Calculated properties

1. intermetallic RhZn6 [#65]: DFT-r2SCAN ΔEf -0.22 eV atom⁻¹
2. Pt2Pd2Te6SeS [#8]: rVV10 ΔEf -0.31 eV atom⁻¹
3. SrCaZnF6 [P-31c]: DFT-r2SCAN ΔEf -3.62 eV atom⁻¹
4. Al2CS [#115]: DFT (LDA) ΔEf -0.61 eV atom⁻¹
5. BaAu2GaGe (barium gold gallium germanide) [#119]: DFT-PBEsol ΔEf -0.55 eV atom⁻¹
6. Sc2NiIr [P4/mmm]: DFT-r2SCAN ΔEf -0.80 eV atom⁻¹
7. Ca2Pd4Sn3Ge (calcium palladium tin germanide) [#115]: DFT-r2SCAN ΔEf -0.67 eV atom⁻¹
8. GaTe1−xSex (x = 0.364) [#194], randomly substituted solid solution: r2SCAN+rVV10 ΔEf -0.49 eV atom⁻¹
9. BiRu2O5 (bismuth ruthenium oxide) [#10]: r2SCAN+rVV10 ΔEf -1.13 eV atom⁻¹
10. Rb2Ag2MgCl6 (rubidium silver magnesium chloride) [#166]: r2SCAN+rVV10 ΔEf -1.62 eV atom⁻¹
11. Y3PtAl3Ge2 [P-62m]: DFT-HSE06 (remark: doubtful: it includes the strain energy of another functional's geometry) ΔEf -1.03 eV atom⁻¹
12. intermetallic CaLaZnCu [#156]: r2SCAN+SOC ΔEf -0.13 eV atom⁻¹